Computed values

* Lu3Ga5O12 (space group Ia-3d), Cl on O's site, in the growth that favours it most: r2SCAN with HSE06 band edges ΔEf(q = -1) with the Fermi energy at the VBM 8.50 eV
* C6H11N3 (space group C2/c), P on N's site, site 8f at 0.1 0.07 0.09, in equilibrium with the phases into which the crystal would decompose: r2SCAN+rVV10 with HSE06 band edges (remark: further charges may be stable) ΔEf(q = 0) with the Fermi energy at the VBM 1.24 eV
* Ca3BN3 (space group P4/mmm, no. 123), oxygen replacing nitrogen (O_N), site 1c at 0.5 0.5 0, in the growth that favours it most: r2SCAN with HSE06 band edges ΔEf(q = +1) with the Fermi energy at the VBM -1.32 eV
* InGeTe3 (space group P-31m), I on Te's site, in the growth that favours it most: r2SCAN+rVV10 with HSE06 band edges ΔEf(q = +1) with the Fermi energy at the VBM 0.24 eV, ΔEf(q = 0) with the Fermi energy at the VBM 1.28 eV, ΔEf(q = -1) with the Fermi energy at the VBM 2.44 eV
* NaPO3NH3 (monosodium phosphoramidate) (space group P63, no. 173), missing oxygen atom (v_O), in equilibrium with the phases into which the crystal would decompose: r2SCAN with HSE06 band edges (remark: further charges may be stable) ΔEf(q = +1) with the Fermi energy at the VBM -0.83 eV, ΔEf(q = 0) with the Fermi energy at the VBM 1.49 eV
* MgGeN2 (space group Cm), Mg vacancy, site 2a at 0.25 0 0.75, in equilibrium with the phases into which the crystal would decompose: r2SCAN with HSE06 band edges (remark: further charges may be stable) ΔEf(q = +2) with the Fermi energy at the VBM 5.06 eV, ΔEf(q = +1) with the Fermi energy at the VBM 5.51 eV, ΔEf(q = 0) with the Fermi energy at the VBM 5.48 eV, ΔEf(q = -1) with the Fermi energy at the VBM 6.33 eV, ΔEf(q = -2) with the Fermi energy at the VBM 8.15 eV
* 2H-cuprous aluminate (space group P63/mmc, no. 194), missing copper atom (v_Cu), in the growth that favours it most: r2SCAN with HSE06 band edges ΔEf(q = 0) with the Fermi energy at the VBM 1.79 eV, ΔEf(q = -1) with the Fermi energy at the VBM 1.96 eV
* Ba2Sc2(B2O5)(BO3)2 (space group C2/c, no. 15), magnesium replacing scandium (Mg_Sc), site 4a at 0 0 0, in the growth that favours it most: r2SCAN with HSE06 band edges (remark: further charges may be stable) ΔEf(q = 0) with the Fermi energy at the VBM 1.00 eV, ΔEf(q = -1) with the Fermi energy at the VBM 2.35 eV
* In2GaF5 (indium gallium fluoride) (space group C2/c, no. 15), interstitial gallium (Ga_i), in the growth that favours it most: r2SCAN+rVV10 with HSE06 band edges ΔEf(q = +1) with the Fermi energy at the VBM -0.28 eV, ΔEf(q = 0) with the Fermi energy at the VBM 1.69 eV, ΔEf(q = -1) with the Fermi energy at the VBM 3.70 eV
* Sr4Cu2O7 (space group P21/c), N on O's site, site 2a at 0 0 0, in equilibrium with the phases into which the crystal would decompose: r2SCAN with HSE06 band edges ΔEf(q = +2) with the Fermi energy at the VBM 2.35 eV, ΔEf(q = +1) with the Fermi energy at the VBM 3.19 eV, ΔEf(q = 0) with the Fermi energy at the VBM 4.43 eV, ΔEf(q = -1) with the Fermi energy at the VBM 6.72 eV
* stannite-type silver zinc tin sulfide, lithium replacing zinc (Li_Zn), in the growth that favours it most: r2SCAN with HSE06 band edges ΔEf(q = +1) with the Fermi energy at the VBM 1.10 eV, ΔEf(q = 0) with the Fermi energy at the VBM 0.81 eV, ΔEf(q = -1) with the Fermi energy at the VBM 0.90 eV
* Ba2Si3O8 (space group P21/c), interstitial H, in the growth that favours it most: r2SCAN with HSE06 band edges ΔEf(q = +1) with the Fermi energy at the VBM -2.14 eV, ΔEf(q = 0) with the Fermi energy at the VBM 2.95 eV, ΔEf(q = -1) with the Fermi energy at the VBM 6.14 eV
* Sr2Zn2O2SeS (space group P3m1), N on Se's site, in the growth that favours it most: r2SCAN with HSE06 band edges (remark: further charges may be stable) ΔEf(q = 0) with the Fermi energy at the VBM 2.62 eV, ΔEf(q = -1) with the Fermi energy at the VBM 3.59 eV
* K2Zn(H2P2O7)2·2H2O (space group P-1, no. 2), neodymium replacing zinc (Nd_Zn), in the growth that favours it most: r2SCAN with HSE06 band edges ΔEf(q = +1) with the Fermi energy at the VBM -1.26 eV, ΔEf(q = 0) with the Fermi energy at the VBM 4.67 eV, ΔEf(q = -1) with the Fermi energy at the VBM 8.94 eV, ΔEf(q = -2) with the Fermi energy at the VBM 16.43 eV
* In4Sn3O12 (indium tin oxide) (space group P1, no. 1), interstitial tin (Sn_i), in the growth that favours it most: r2SCAN with HSE06 band edges (remark: further charges may be stable) ΔEf(q = +4) with the Fermi energy at the VBM -6.82 eV, ΔEf(q = +3) with the Fermi energy at the VBM -4.21 eV, ΔEf(q = 0) with the Fermi energy at the VBM 3.90 eV
* BaMg(CO3)2 (barium magnesium carbonate) (space group R-3, no. 148), potassium replacing barium (K_Ba), in the growth that favours it most: r2SCAN with HSE06 band edges (remark: further charges may be stable) ΔEf(q = 0) with the Fermi energy at the VBM 0.75 eV, ΔEf(q = -1) with the Fermi energy at the VBM 2.17 eV
* K2Ca6Si4O15 (space group P2/c, no. 13), interstitial hydrogen atom (H_i), in the growth that favours it most: r2SCAN with HSE06 band edges ΔEf(q = +1) with the Fermi energy at the VBM -1.89 eV, ΔEf(q = 0) with the Fermi energy at the VBM 3.28 eV, ΔEf(q = -1) with the Fermi energy at the VBM 6.61 eV
* M'-lutetium tantalate (space group P2/c, no. 13), antisite lutetium on the tantalum sublattice (Lu_Ta), in the growth that favours it most: r2SCAN with HSE06 band edges (remark: further charges may be stable) ΔEf(q = 0) with the Fermi energy at the VBM 3.47 eV, ΔEf(q = -1) with the Fermi energy at the VBM 4.54 eV, ΔEf(q = -2) with the Fermi energy at the VBM 6.29 eV
* Ba2Hf3O8 (barium hafnium oxide) (space group C2/m, no. 12), antisite hafnium on the barium sublattice (Hf_Ba), in the growth that favours it most: r2SCAN with HSE06 band edges ΔEf(q = +2) with the Fermi energy at the VBM -6.82 eV
* ZrS2 (zirconium(IV) sulfide) (space group R-3m, no. 166), interstitial sulfur (S_i), in the growth that favours it most: r2SCAN+rVV10 with HSE06 band edges (remark: further charges may be stable) ΔEf(q = 0) with the Fermi energy at the VBM 1.27 eV, ΔEf(q = -1) with the Fermi energy at the VBM 3.47 eV, ΔEf(q = -2) with the Fermi energy at the VBM 4.45 eV
* cubic zirconium oxysulfide, iron replacing zirconium (Fe_Zr), in the growth that favours it most: r2SCAN with HSE06 band edges ΔEf(q = +3) with the Fermi energy at the VBM 2.31 eV, ΔEf(q = +2) with the Fermi energy at the VBM 2.35 eV, ΔEf(q = +1) with the Fermi energy at the VBM 3.18 eV, ΔEf(q = 0) with the Fermi energy at the VBM 3.43 eV, ΔEf(q = -1) with the Fermi energy at the VBM 3.99 eV, ΔEf(q = -2) with the Fermi energy at the VBM 6.37 eV
* ferroelectric SBT, erbium replacing bismuth (Er_Bi), in the growth that favours it most: r2SCAN with HSE06 band edges ΔEf(q = +4) with the Fermi energy at the VBM -2.61 eV, ΔEf(q = +3) with the Fermi energy at the VBM -1.62 eV, ΔEf(q = +2) with the Fermi energy at the VBM -0.80 eV, ΔEf(q = 0) with the Fermi energy at the VBM 0.72 eV
* parawollastonite (CaSiO3) (space group P21/c), La on Ca's site, site 4e at 0.26 0.12 0.6, in the growth that favours it most: r2SCAN with HSE06 band edges (remark: further charges may be stable) ΔEf(q = +1) with the Fermi energy at the VBM -3.94 eV, ΔEf(q = -1) with the Fermi energy at the VBM 7.96 eV
* Sr2Ti3O8 (strontium titanium oxide) (space group C2/m, no. 12), interstitial hydrogen atom (H_i), in the growth that favours it most: r2SCAN with HSE06 band edges ΔEf(q = +1) with the Fermi energy at the VBM -2.25 eV, ΔEf(q = -1) with the Fermi energy at the VBM 5.54 eV